crystal, symmetry, method, states at Fermi level with spin-orbit coupling [per eV per atom]
Fe2Sc3Sn4, C2/m, r2SCAN, 0.45